Calculated properties

formula, space group, theory, result
Al2Nb3HfC2, P3m1, r2SCAN, theoretical density 7.42 g/cc; formation energy with respect to competing phases 45 meV atom⁻¹; E_coh per atom 6.65 eV per atom; DOS at the Fermi level 0.37 per eV per atom
Fe8Ti3Sc, R3m, r2SCAN+SOC, magnetic anisotropy energy (MAE) 0.0003 meV per magnetic atom; μ₀M_spin 0.97 T
CuCo6P4, P-6m2, r2SCAN, net spin moment 0.0 Bohr magnetons per atom
Co2ZnAl3, P4/mmm, r2SCAN, hyperbolic bandwidth 0.00 eV; average imaginary part of the interband relative permittivity (800–2500 nm) 39